Calculated properties

Formula & Space group & Method & Result \\
\hline
Sr3Hf2TaO9 & P4/mmm, tetragonal & DFT-r2SCAN & volume of the conventional unit cell (Z = 1) 204.2 Å³; volume per atom 13.61 Å³ \\
rock-salt InSb & Fm-3m & PET-MAD-S 1.6 (machine-learned potential) & volume of the conventional unit cell 224.4 Å³; number of atoms in the cell 8 \\
Ta5Re & P4/mmm, tetragonal & r2SCAN+rVV10 & volume of the conventional unit cell 103.3 Å³; number of atoms in the cell 6 \\
CoPd3Ni4 & I4/mmm & DFT-r2SCAN & volume of the conventional unit cell 198.2 Å³; number of atoms in the cell 16; volume per atom 12.39 Å³ \\
B1 RbF & - & B3LYP & volume of the conventional unit cell (8 atoms) 188.7 Å³; volume per atom 23.59 Å³ \\
PtTe & P6_3mc, hexagonal & DFT-PBEsol & volume of the conventional unit cell (4 atoms) 103.3 Å³ \\
HfNi6Al6 & Immm, orthorhombic & DFT-r2SCAN & volume of the conventional unit cell (Z = 2) 334.9 Å³ \\
Hf3Pd4Bi4 & P-43m, cubic & DFT-r2SCAN & volume of the conventional unit cell 264.8 Å³; number of formula units Z 1; volume per atom 24.07 Å³ \\
Cd2SeTe & P3m1 & HISS & volume of the conventional unit cell (4 atoms) 126.3 Å³ \\
normal spinel MgIn2S4 & - & PET-MAD-S 1.6 (machine-learned potential) & volume of the conventional unit cell (56 atoms) 1258 Å³ \\
SnIn2 & Fm-3m, cubic & MS2 & volume of the conventional unit cell (12 atoms) 358.3 Å³; volume per atom 29.86 Å³ \\
Sb4SeSTe4 & Pm, monoclinic & PET-MAD-S 1.6 (machine-learned potential) & volume of the conventional unit cell (10 atoms) 322.8 Å³ \\
Ga4As3P & P-43m, cubic & DFT-PBEsol & volume of the conventional unit cell 175.9 Å³; number of atoms in the cell 8; volume per atom 21.99 Å³ \\
TlInSnCl6 & P312, trigonal & r2SCAN+rVV10 & volume of the conventional unit cell 280.5 Å³; number of formula units Z 1 \\
CsInWO4BrCl & C2/m & DFT-HSE06 & volume of the conventional unit cell (Z = 4) 879.5 Å³ \\
CSi5N8 & R-3m & DFT-PBE & volume of the conventional unit cell (hexagonal axes, 42 atoms) 341.2 Å³ \\
Sr2Au2GeSi & P-6m2, hexagonal & DFT-r2SCAN & volume of the conventional unit cell 149.9 Å³; number of formula units Z 1; volume per atom 24.98 Å³ \\
Ta3CN2 & Amm2 & DFT-PBE & volume of the conventional unit cell (12 atoms) 141.5 Å³; volume per atom 11.79 Å³ \\
A-site-ordered spinel CuInCr4Se8 & - & DFT-r2SCAN & volume of the conventional unit cell (56 atoms) 1203 Å³; volume per atom 21.49 Å³ \\
La2Fe2O3S2 & I4/mmm, tetragonal & DFT-PBEsol & volume of the conventional unit cell (Z = 2) 273.6 Å³; volume per atom 15.20 Å³ \\
Li4TiO4 & P4/nmm, tetragonal & DFT-HSE06 & volume of the conventional unit cell 219.1 Å³; number of atoms in the cell 18 \\
KSc9Mg9B30 & P31m, trigonal & DFT (LDA) & volume of the conventional unit cell (Z = 1) 587.0 Å³ \\
Pb2InSbO6 & P4/mmm, tetragonal & MACE-MPA-0 (machine-learned potential) & volume of the conventional unit cell 143.9 Å³; number of atoms in the cell 10 \\
AlCu & Pm-3m, cubic & DFT-PBEsol & volume of the conventional unit cell (Z = 1) 25.81 Å³ \\